{"formula": "Rh2GeSb", "sg": "Pmn21", "xc": "DFT (r2SCAN)", "occupation n_5s per Sb atom": 1.5, "centre of gravity of the occupied Sb 5s states with respect to the Fermi energy [eV]": -10.30, "occupation n_5p per Sb atom": 3.1, "centre of gravity of the occupied Sb 5p states with respect to the Fermi energy [eV]": -4.30}
{"formula": "triclinic (C₆H₁₂N₁₀)Cl₂", "sg": "P-1, #2", "xc": "r2SCAN+rVV10", "occupation n_3p per Cl atom": 5.7, "Cl 3p-band center vs. VBM (occupied states) [eV]": -1.44}
{"formula": "cubic rubidium lithium gadolinium chloride Rb₂LiGdCl₆", "sg": "Fm-3m, #225", "xc": "r2SCAN+rVV10", "occupation n_4p per Rb atom": 6.0, "Rb 4p-band center vs. VBM (occupied states) [eV]": -8.65, "occupation n_5d per Gd atom": 1.7, "occupation n_4f per Gd atom": 7.1, "Gd 4f-band center vs. VBM (occupied states) [eV]": -2.80, "occupation n_3p per Cl atom": 5.6}
{"formula": "triclinic CrPd₆Pt₂ intermetallic", "sg": "P-1, #2", "xc": "DFT (r2SCAN)", "occupation n_3d per Cr atom": 4.8, "centre of gravity of the occupied Cr 3d states with respect to the Fermi energy [eV]": -1.97, "occupation n_4d per Pd atom": 9.3, "centre of gravity of the occupied Pd 4d states with respect to the Fermi energy [eV]": -2.69, "occupation n_5d per Pt atom": 8.9, "centre of gravity of the occupied Pt 5d states with respect to the Fermi energy [eV]": -3.26}
{"formula": "BaAu(HF2)F4", "sg": "P-1", "xc": "DFT (r2SCAN)", "occupation n_5p per Ba atom": 6.0, "Ba 5p-band center vs. VBM (occupied states) [eV]": -9.18, "occupation n_5d per Au atom": 8.6, "Au 5d-band center vs. VBM (occupied states) [eV]": -2.57, "occupation n_1s per H atom": 0.3, "H 1s-band center vs. VBM (occupied states) [eV]": -5.76}
{"formula": "Zr3Au4Sn4", "sg": "I-42m", "xc": "DFT (r2SCAN)", "occupation n_5p per Sn atom": 3.1, "Sn 5p-band center vs. VBM (occupied states) [eV]": -2.60}
{"formula": "orthorhombic Cu₅Au intermetallic", "sg": "Amm2, #38", "xc": "DFT (r2SCAN)", "occupation n_3d per Cu atom": 9.8, "centre of gravity of the occupied Cu 3d states with respect to the Fermi energy [eV]": -2.82, "occupation n_5d per Au atom": 9.7, "centre of gravity of the occupied Au 5d states with respect to the Fermi energy [eV]": -5.26}
{"formula": "tetragonal Sc₅Ni₂RhIn₂ intermetallic", "sg": "P4/mbm, #127", "xc": "DFT (r2SCAN)", "occupation n_5s per In atom": 1.2, "centre of gravity of the occupied In 5s states with respect to the Fermi energy [eV]": -5.94, "occupation n_5p per In atom": 2.6, "centre of gravity of the occupied In 5p states with respect to the Fermi energy [eV]": -2.62}
{"formula": "orthorhombic Sc₆RuIn₅ intermetallic", "sg": "Cmmm, #65", "xc": "DFT (r2SCAN)", "occupation n_5p per In atom": 2.5, "centre of gravity of the occupied In 5p states with respect to the Fermi energy [eV]": -2.76}
{"formula": "chalcopyrite MgSiP2", "sg": "I-42d", "xc": "DFT (r2SCAN)", "occupation n_3p per Si atom": 2.4, "occupation n_3p per P atom": 4.2, "P 3p-band center vs. VBM (occupied states) [eV]": -2.32}
{"formula": "cubic magnesium gold arsenide MgAuAs", "sg": "F-43m, #216", "xc": "DFT (r2SCAN)", "occupation n_5d per Au atom": 9.6, "centre of gravity of the occupied Au 5d states with respect to the Fermi energy [eV]": -5.92, "occupation n_4s per As atom": 1.8, "centre of gravity of the occupied As 4s states with respect to the Fermi energy [eV]": -11.70, "occupation n_4p per As atom": 4.3, "centre of gravity of the occupied As 4p states with respect to the Fermi energy [eV]": -3.97}
{"formula": "Y8SiP3Se4", "sg": "R-3m", "xc": "DFT (r2SCAN)", "occupation n_4d per Y atom": 2.0, "occupation n_3p per Si atom": 3.3, "centre of gravity of the occupied Si 3p states with respect to the Fermi energy [eV]": -1.97, "occupation n_3p per P atom": 4.0, "centre of gravity of the occupied P 3p states with respect to the Fermi energy [eV]": -3.31, "occupation n_4p per Se atom": 4.7}
{"formula": "tetragonal TaPt₁₄Cu intermetallic", "sg": "P4/mmm, #123", "xc": "DFT (r2SCAN)", "occupation n_5d per Ta atom": 3.7, "centre of gravity of the occupied Ta 5d states with respect to the Fermi energy [eV]": -4.04, "occupation n_5d per Pt atom": 8.9, "centre of gravity of the occupied Pt 5d states with respect to the Fermi energy [eV]": -3.47, "occupation n_3d per Cu atom": 9.7, "centre of gravity of the occupied Cu 3d states with respect to the Fermi energy [eV]": -2.24}
{"formula": "monoclinic C₂₀H₁₀Br₂N₂", "sg": "C2/c, #15", "xc": "r2SCAN+rVV10", "occupation n_4p per Br atom": 5.0, "Br 4p-band center vs. VBM (occupied states) [eV]": -2.93}
{"formula": "VFe4Ir", "sg": "C2/m", "xc": "DFT (r2SCAN)", "occupation n_3d per V atom": 3.9, "centre of gravity of the occupied V 3d states with respect to the Fermi energy [eV]": -2.49, "occupation n_3d per Fe atom": 6.7, "centre of gravity of the occupied Fe 3d states with respect to the Fermi energy [eV]": -3.06, "occupation n_5d per Ir atom": 8.1, "centre of gravity of the occupied Ir 5d states with respect to the Fermi energy [eV]": -3.66}
{"formula": "cubic ScZrPdCu intermetallic", "sg": "F-43m, #216", "xc": "DFT (r2SCAN)", "occupation n_3d per Sc atom": 1.8, "centre of gravity of the occupied Sc 3d states with respect to the Fermi energy [eV]": -2.29, "occupation n_4d per Zr atom": 3.2, "centre of gravity of the occupied Zr 4d states with respect to the Fermi energy [eV]": -2.26, "occupation n_4d per Pd atom": 9.2, "centre of gravity of the occupied Pd 4d states with respect to the Fermi energy [eV]": -3.94}
{"formula": "trigonal Ba₂Au₁₂Ga₇ intermetallic", "sg": "P-3, #147", "xc": "DFT (r2SCAN)", "occupation n_5p per Ba atom": 6.0, "centre of gravity of the occupied Ba 5p states with respect to the Fermi energy [eV]": -13.54, "occupation n_5d per Au atom": 9.6, "centre of gravity of the occupied Au 5d states with respect to the Fermi energy [eV]": -4.77, "occupation n_4s per Ga atom": 1.5, "centre of gravity of the occupied Ga 4s states with respect to the Fermi energy [eV]": -6.38}
{"formula": "cubic scandium indium oxide Sc₆In₂O", "sg": "Fm-3m, #225", "xc": "DFT (r2SCAN)", "occupation n_3d per Sc atom": 1.8, "centre of gravity of the occupied Sc 3d states with respect to the Fermi energy [eV]": -1.42, "occupation n_5s per In atom": 1.2, "centre of gravity of the occupied In 5s states with respect to the Fermi energy [eV]": -6.13, "occupation n_5p per In atom": 2.9, "centre of gravity of the occupied In 5p states with respect to the Fermi energy [eV]": -2.06}
{"formula": "orthorhombic Cu₃PTe₄", "sg": "Pmn2₁, #31", "xc": "r2SCAN+rVV10", "occupation n_5p per Te atom": 4.4, "centre of gravity of the occupied Te 5p states with respect to the Fermi energy [eV]": -3.69}
{"formula": "rhombohedral Na₂RhTeO₆", "sg": "R3, #146", "xc": "DFT (r2SCAN)", "occupation n_2p per O atom": 5.0, "O 2p-band center vs. VBM (occupied states) [eV]": -3.32}
{"formula": "Tl3OCl", "sg": "P63/mmc", "xc": "r2SCAN+rVV10", "occupation n_3p per Cl atom": 5.5, "Cl 3p-band center vs. VBM (occupied states) [eV]": -2.61}
{"formula": "orthorhombic SrRh₂Al₃ intermetallic", "sg": "Cmcm, #63", "xc": "DFT (r2SCAN)", "occupation n_4d per Rh atom": 8.6, "centre of gravity of the occupied Rh 4d states with respect to the Fermi energy [eV]": -2.77, "occupation n_3p per Al atom": 2.2, "centre of gravity of the occupied Al 3p states with respect to the Fermi energy [eV]": -3.00}
{"formula": "LuMn6Ge6", "sg": "P6/mmm", "xc": "DFT (r2SCAN)", "occupation n_4s per Ge atom": 1.4, "centre of gravity of the occupied Ge 4s states with respect to the Fermi energy [eV]": -9.01, "occupation n_4p per Ge atom": 2.9, "centre of gravity of the occupied Ge 4p states with respect to the Fermi energy [eV]": -3.60}
{"formula": "rhombohedral Al₄C₃", "sg": "R-3m, #166", "xc": "DFT (r2SCAN)", "occupation n_3p per Al atom": 1.5, "occupation n_2p per C atom": 3.9, "C 2p-band center vs. VBM (occupied states) [eV]": -2.95}